First-principles data

With DFT-r2SCAN, we obtain for Ge vacancy in zinc-blende SiGe (space group F-43m) (an ordered alloy) (remark: v_Ge(+1) can rearrange into a lower defect; v_Ge(0) can rearrange into a lower defect; at or just beyond a band edge in HSE06) a transition level above valence band (+1/0) of -0.11 eV.

With DFT-PBEsol, we obtain for the (0 1 0) face of SnAg2Se2Te (space group Cmc2_1, orthorhombic) (thickness t = 11.3 Å) a surface ionization energy of 5.19 eV.

Calculations on ZnLi4H6 (space group Cc, monoclinic) with DFT-r2SCAN yield an energy of formation of -0.32 eV/atom.

With r2SCAN+U+rVV10, we obtain for nissonite (Cu2Mg2(PO4)2(OH)2·5H2O) a quadrupole coupling size (Mg) of 1.58 MHz, a highest NQR line (Mg) of 0.460 MHz, a field gradient Vzz (P) of 3.12 ×10²¹ V/m² and a field gradient's asymmetry (P) of 0.30.

Calculations on PrOI(001) (P4/nmm)/Pb2ZrTiO6(110) (I4mm) [perovskite (100)] with r2SCAN+rVV10 with HSE06 band edges (remark: 4f levels left out) yield a valence offset (film less substrate) of -1.56 eV.

With DFT-r2SCAN, we obtain for InMg3Sc (space group R3m, rhombohedral) a wavelength (dip in reflectance) of 490 nm and a reflectance (dip in reflectance) of 50 %.

Calculations on MoO2(10-1) (P2_1/c) on a SnSe(010) (Cmcm) substrate with r2SCAN+rVV10 yield a shortest distance across of 2.87 Å and an interface dipole of 0.36 eV.

With DFT-PBEsol, we obtain for ordered ZnS0.5Se0.5 (space group Cm, monoclinic) a shortest distance from Zn to another atom of 2.319 Å.

Calculations on Sn3RhCa (space group I4mm, tetragonal) with DFT-r2SCAN yield a field gradient Vzz (Ca) of 0.60 ×10²¹ V/m², a field gradient's asymmetry (Ca) of 0.00, a quadrupole coupling size (Ca) of 0.588 MHz, a highest NQR line (Ca) of 0.126 MHz, a field gradient Vzz (Rh) of -0.39 ×10²¹ V/m² and a field gradient's asymmetry (Rh) of 0.00.

With r2SCAN+rVV10, we obtain for C12H15ClFN (space group P2_1, monoclinic) an electrons per atom (filled shells, Cl 3p) of 5.7, a band centre from the valence band top (filled shells, Cl 3p) of -0.95 eV, an electrons per atom (filled shells, F 2p) of 5.2 and a band centre from the valence band top (filled shells, F 2p) of -5.40 eV.

Calculations on C20H14N2 (space group P2_1, monoclinic) with r2SCAN+rVV10 yield a volume of 9.5 Å³/atom.

Calculations on RhPt (space group P4/nmm) with DFT-PBEsol yield a lowest optical phonon at the zone centre (negative if imaginary) of 88.98 cm⁻¹, a resistivity from phonons at 300 K (in the basal plane) of 6.977 μΩ cm, a resistivity from phonons at 300 K (along c) of 8.891 μΩ cm, an electron-phonon coupling constant λ of 0.381 and an electrons' mean free path at 300 K of 6.564 nm.

Calculations on Fm-3m Cs2ZrCl6(110) on Fm-3m PbSe(110) with r2SCAN+rVV10 with HSE06 band edges yield a valence offset (film less substrate) of -3.64 eV and a conduction offset (film less substrate) of 0.968 eV.

With DFT-r2SCAN, we obtain for the (1 1 0) face of wurtzite-stannite SnZnCu2S4 (S-terminated, with Zn beneath, from the bulk band edges) a surface electron affinity of 4.51 eV.

Calculations on HfSeS/InSe bilayer with r2SCAN+rVV10 with HSE06 band edges (remark: this method failed a lab check: barrier for holes) yield a hole barrier from the lower sheet into the upper of -0.344 eV.

With r2SCAN with spin–orbit coupling, we obtain for negative charge carriers (e⁻) in Ca2B2O5 (space group P2_1/c, monoclinic) a Seebeck coefficient at 600 K (doping 1e+18 per cm³) of -503 μV/K, a Seebeck coefficient at 600 K (doping 1e+19 per cm³) of -308 μV/K and a Seebeck coefficient at 600 K (doping 1e+20 per cm³) of -132 μV/K.